DFT results

Compound	Space group	Functional	Result
Ca2MnCoO6 (calcium manganese cobalt oxide)	P4/mmm, No. 123	DFT-PBEsol	unit cell volume (10 atoms) 101.8 Å³
Ni3CdN	Pm-3m	DFT-r2SCAN	volume of the conventional unit cell (Z = 1) 55.90 Å³
LuMoN3	Cmcm	DFT-PBEsol	unit cell volume (Z = 4) 254.2 Å³
ZrHfCSe	P63mc, No. 186	DFT-r2SCAN	unit cell volume (Z = 2) 129.4 Å³
MgCdZn4Te6	P3m1	DFT-r2SCAN	cell volume V (Z = 1) 366.2 Å³
Sr-åkermanite (Sr2MgSi2O7)	P-421m	DFT-HSE06	cell volume (Z = 2) 332.9 Å³; volume per atom 13.87 Å³
MgZnHg4Se4Te2	Cm	DFT-r2SCAN	cell volume 711.5 Å³; number of atoms in the cell 24; volume per atom 29.65 Å³
Ta4TeSe4S3	R3m, No. 160	r2SCAN+D4	unit cell volume (hexagonal axes, 36 atoms) 818.6 Å³; volume per atom 22.74 Å³
ZrTiSn2Se2 (zirconium titanium tin selenide)	P4mm, No. 99	DFT-r2SCAN	volume of the conventional unit cell (6 atoms) 127.5 Å³; volume per atom 21.25 Å³
KBa2AlTe4 (potassium barium aluminum telluride)	Pnma, No. 62	r2SCAN+rVV10	conventional cell volume (32 atoms) 1189 Å³
MnFeAu4Pd3	Cm	DFT-PBEsol	cell volume (18 atoms) 274.8 Å³
InGaNAs	Pmn21	DFT-PBEsol	cell volume (Z = 2) 148.7 Å³
AuCoS2 (gold cobalt sulfide)	P63/mmc, No. 194	DFT-PBEsol	unit cell volume (8 atoms) 130.0 Å³
CuNiFeKrS4	P-1	r2SCAN+rVV10	unit-cell volume (80 atoms) 1611 Å³; volume per atom 20.14 Å³
SnHgCu2Se3S	Cm, No. 8	MACE-MPA-0 (machine-learned potential)	cell volume V (16 atoms) 393.5 Å³
NdPO4	P21/c	rev-vdW-DF2	unit cell volume 295.2 Å³; number of formula units Z 4
TlAl3Te5 (thallium aluminum telluride)	Cmcm, No. 63	r2SCAN+rVV10	unit cell volume (36 atoms) 1170 Å³
La3PrSn4O14 (lanthanum praseodymium tin oxide)	R-3m, No. 166	DFT-r2SCAN	cell volume V (hexagonal axes, Z = 3) 922.0 Å³
Ti5Ag intermetallic	Cmmm, No. 65	DFT-r2SCAN	volume of the conventional unit cell 205.9 Å³; number of formula units Z 2
Ag3AuZn3 intermetallic	Cmmm, No. 65	DFT-r2SCAN	unit-cell volume 470.1 Å³; number of atoms in the cell 28
ZrBaSb2O8	P-3m1, No. 164	SevenNet-0 (machine-learned potential)	volume of the conventional unit cell (12 atoms) 225.9 Å³
HfZrSe4 (hafnium zirconium selenide)	R-3m, No. 166	DFT-PBEsol	unit-cell volume (hexagonal axes) 379.0 Å³; number of formula units Z 3; volume per atom 21.05 Å³
lanthanum oxytelluride	I4/mmm, No. 139	DFT-r2SCAN	cell volume V (Z = 2) 224.4 Å³
Na2SrPb intermetallic	P63/mmc, No. 194	r2SCAN+rVV10	unit cell volume (Z = 2) 280.5 Å³